Formula	Symmetry	Theory	Remark	Magnetic moment per formula unit [μB]
Si2BP	I212121	r2SCAN	-	0.00
Li2CaO2	P-3m1	HSE06+D3	-	0.00
Fe₃Co₃Pt₂	R-3m, no. 166	r2SCAN	-	15.41
MgSn₂Sb₂	C2, no. 5	r2SCAN+rVV10	-	0.00
SrAl9ZrO15(BO3)	P63	r2SCAN	-	0.00
Ac2BeO4	Pnma	r2SCAN	-	0.00
Y₄BCl₅	C2/m, no. 12	r2SCAN+rVV10	-	0.00
NaLi₄Ti₁₀B₂₄	P6/mmm, no. 191	r2SCAN	-	0.00
Cr₂FeIr₉	P-3m1, no. 164	PBEsol	doubtful: two programs disagree under PBEsol; another spin order may be lower	4.59
Gd₇ScW₁₂O₄₈	R3, no. 146	HSE06	the magnetic order is undecided	7.00
Mg₄NiO₅	R-3m, no. 166	r2SCAN+U	the magnetic order is undecided	0.67
MgNiO₂	P4/mmm, no. 123	LDA	doubtful	0.00